Ca2NiSbO6 in P-1 by r2SCAN+U → volume of the unit cell 227.8 Å³, number of formula units Z 2
MnFe2Ni9 in P4/mmm, No. 123 by DFT-PBEsol → volume of the unit cell 128.2 Å³, number of formula units Z 1
Cs2US4 in I4/mmm, No. 139 by DFT-HSE06 → volume of the unit cell 469.5 Å³, number of formula units Z 2
Cu2GaGe3 in P-4m2, No. 115 by GAM → volume of the unit cell 105.7 Å³, number of formula units Z 1
BaSr2Cd in I4/mmm, No. 139 by DFT-HSE06 → volume of the unit cell 764.0 Å³, number of formula units Z 4
HfZrTaTe2Se4 in Cm, No. 8 by r2SCAN+D3(BJ) → volume of the unit cell (Z = 2) 473.8 Å³
Ca2CdAuZn4 in Pm by PET-MAD-S 1.6 (machine-learned potential) → volume of the unit cell 160.1 Å³, number of atoms in the cell 8
LaBiGa2O6 in P4/mmm, No. 123 by SevenNet-0 (machine-learned potential) → volume of the unit cell 119.6 Å³, number of formula units Z 1
NaLi2Se9 in Imm2, No. 44 by MACE-MPA-0 (machine-learned potential) → volume of the unit cell (Z = 2) 620.4 Å³
ordered ScGa0.5Al2.5 in P4/mmm, No. 123 by r2SCAN+rVV10 → volume of the unit cell 134.9 Å³, number of atoms in the cell 8
Ca2MgWO6 in Fm-3m, No. 225 by vdW-DF2 → volume of the unit cell (Z = 4) 504.6 Å³
CsCl-type HoRh by BLYP → volume of the unit cell (Z = 1) 41.44 Å³
TaRe3S6Te2 in P-6m2, No. 187 by PBE+D3(BJ) → volume of the unit cell (Z = 1) 227.8 Å³
AgCoF3 in Pnma, No. 62 by r2SCAN+U → volume of the unit cell 251.4 Å³, number of formula units Z 4
YTe in P6_3/mmc, No. 194 by r2SCAN+rVV10 → volume of the unit cell 117.2 Å³, number of formula units Z 2, volume per atom 29.31 Å³
MAX-phase Nb2GaC by DFT-HSE06 → volume of the unit cell (8 atoms) 114.3 Å³, volume per atom 14.29 Å³
Sc4CuS2 in R-3m, No. 166 by DFT-r2SCAN → volume of the unit cell (hexagonal axes) 404.9 Å³, number of formula units Z 3, volume per atom 19.28 Å³
YLuCl5F in I4mm by DFT-PBEsol → volume of the unit cell (16 atoms) 502.2 Å³
CaSnS2 in P4/mmm, No. 123 by WC (remark: doubtful: the k-mesh, or the interpolation on it, may be too coarse) → volume of the unit cell (4 atoms) 92.45 Å³
UO3 in Cmcm, No. 63 by r2SCAN+rVV10 → volume of the unit cell 229.0 Å³, number of formula units Z 4
Ag3HgVO4 in P1, No. 1 by DFT-r2SCAN → volume of the unit cell 277.0 Å³, number of atoms in the cell 18, volume per atom 15.39 Å³
CaPbTi2O6 in P4/mmm, No. 123 by PBEsol+U → volume of the unit cell 119.5 Å³, number of formula units Z 1, volume per atom 11.95 Å³
hcp Tl by DFT-r2SCAN (remark: doubtful: the k-mesh, or the interpolation on it, may be too coarse) → volume of the unit cell (2 atoms) 60.39 Å³
SnGe5S2Se4 in C2/m, No. 12 by DFT-PBEsol → volume of the unit cell 523.0 Å³, number of atoms in the cell 24